RbAlSiO4 (space group P6_3) by DFT (r2SCAN) -> energy above hull 0.0 meV/atom, cohesive energy 5.93 eV/atom, density 3.21 g/cm³; vs experiment: RbAlSiO4 (Pna21): density = 3.14 g/cm³
Ba2CoTaO6 (space group I4/mmm) by r²SCAN+U -> energy above hull 27 meV/atom, density 7.61 g/cm³, formation energy with spin-orbit coupling -2.832 eV/atom
Ba2Co(OH)6 (space group P2_1/c) by r²SCAN+U -> energy above hull 0.0 meV/atom, density 4.53 g/cm³
Ca8Mn5Ti3O24 (space group P4/mmm) by r²SCAN+U -> energy above hull 61 meV/atom, density 4.32 g/cm³
Rb3AcSb2O6 (space group P-3m1) by DFT (r2SCAN) -> energy above hull 0.0 meV/atom, cohesive energy 4.45 eV/atom, density 5.12 g/cm³, formation energy with spin-orbit coupling -2.122 eV/atom
TlIn4S5Br (space group P21/m) by DFT (r2SCAN) -> energy above hull 0.0 meV/atom, cohesive energy 3.31 eV/atom, density 5.45 g/cm³, formation energy with spin-orbit coupling -0.772 eV/atom
KNa2YBr6 (space group R3) by r²SCAN+rVV10 -> energy above hull 26 meV/atom, cohesive energy 3.61 eV/atom, density 3.37 g/cm³
Ba6Fe8S15 (space group I4/m) by DFT (r2SCAN) -> energy above hull 14 meV/atom, cohesive energy 4.62 eV/atom, density 4.30 g/cm³
C6H11N3 (space group C2/c) by r²SCAN+rVV10 -> energy above hull 141 meV/atom, cohesive energy 4.43 eV/atom, density 1.29 g/cm³
(VO)3(AsO4)2·2H2O (space group P-1) by r²SCAN+U -> energy above hull 0.0 meV/atom, density 3.66 g/cm³
Zn2(O2)F4 (space group Cm) by r²SCAN+rVV10 -> energy above hull 71 meV/atom, cohesive energy 3.49 eV/atom, density 3.93 g/cm³
Cs3SnS3 (space group C2/c) by r²SCAN+rVV10 -> energy above hull 0.0 meV/atom, cohesive energy 3.42 eV/atom, density 4.11 g/cm³, formation energy with spin-orbit coupling -1.268 eV/atom
SrYAgSe3 (space group P21/m) by r²SCAN+rVV10 -> energy above hull 0.0 meV/atom, cohesive energy 4.69 eV/atom, density 5.56 g/cm³
Cs2WCl4F2 (space group C2/m) by r²SCAN+U+rVV10 -> energy above hull 11 meV/atom, density 4.40 g/cm³
C7H16ClN3SSn (space group P-1) by r²SCAN+rVV10 -> energy above hull 181 meV/atom, cohesive energy 4.08 eV/atom, density 1.85 g/cm³, formation energy with spin-orbit coupling -0.167 eV/atom
LiBiMgF6 (space group P-31c) by DFT (r2SCAN) -> energy above hull 24 meV/atom, cohesive energy 4.33 eV/atom, density 5.19 g/cm³, formation energy with spin-orbit coupling -3.052 eV/atom